Calculated properties

crystal	space group	system	method	result
monoclinic Tl2Ce2MnS6	No. 12	-	r2SCAN+rVV10	volume per atom 27.1 Å3/atom
orthorhombic FeSi2B12	No. 62	-	DFT-r2SCAN	theoretical density 2.90 g/cm^3; cohesive energy of the solid 5.89 eV atom⁻¹
PtTe	Cmcm	-	DFT-r2SCAN	shear elastic modulus 33.5 GPa; E 89.9 GPa; transverse contraction ratio 0.34; theoretical density 12 g/cm^3; inverse volume compressibility 92.1 GPa; elastic anisotropy index Aᵁ 2.9
Sc3RhIn3Sn2	P-62m	-	DFT-r2SCAN	average net Bader charge per Sc atom 1.49 e; average net Bader charge per Rh atom -1.47 e; average net Bader charge per In atom -0.05 e; average net Bader charge per Sn atom -1.43 e
Zr6Ge2B	P-62m	-	DFT-r2SCAN	400–700 nm absorption cross section per volume of a sphere in water in the small-particle limit 15 μm²/μm³; 700–1350 nm absorption cross section per volume of a sphere in water in the small-particle limit 3.7 μm²/μm³
trigonal HgZn3S3Te	No. 156	-	DFT-r2SCAN	lowest zone-centre optic mode frequency (negative when imaginary) 28.47 cm-1
A15 Nb3Pt	Pm-3n	-	DFT-r2SCAN	EFG Vzz (Nb) 7.77 ×10²¹ V/m²; electric field gradient asymmetry η at the niobium nucleus 0.00; Nb quadrupolar coupling constant CQ (absolute value) 60.2 MHz; highest Nb NQR frequency 10.0 MHz; EFG Vzz (Pt) 0.00 ×10²¹ V/m²
trigonal MnPS3 (manganese phosphorus trisulfide)	No. 162	at a temperature of 600 K	r2SCAN+rVV10	lattice thermal conductivity along the a axis 3.1 W/m·K; κph ∥ b 3.1 W/m·K; lattice thermal conductivity along the c axis 0.85 W/m·K